Computed values

Formula	Space group	Theory	Computed excess of the optical onset over the energy gap [eV]	Direct optical absorption onset E<sub>onset</sub> at 10 μm⁻¹ [eV]	589 nm absorption coefficient due to k-conserving transitions [per μm]	Limiting efficiency of a 0.5-micrometre-thick solar cell based on the direct absorption spectrum [%]
Ag<sub>3</sub>VO<sub>4</sub>	#31	r2SCAN shifted to the HSE06 gap	0.62	3.75	0.00	6.6
GaCrNbO<sub>6</sub>	#102	r2SCAN+U shifted to the HSE06 gap	0.00	2.28	4.8	27.2